Calculated properties

According to r²SCAN+D3(BJ), NbS₂IBr (P-1) has a unit cell volume of 266.0 Å³, a number of formula units Z of 2 and a volume per atom of 26.60 Å³.
According to r²SCAN, TaTiPbTlS₆ (P2₁/m) has a unit cell volume (Z = 2) of 457.2 Å³ and a volume per atom of 22.86 Å³.
According to PET-OMat-S (machine-learned potential), NaFeHf2O6 (I-42m) (remark: not the ground state) has a unit cell volume (20 atoms) of 246.7 Å³ and a volume per atom of 12.34 Å³.
According to r²SCAN+rVV10, Ba₂N (R-3m) has a unit cell volume (hexagonal axes, Z = 3) of 312.2 Å³.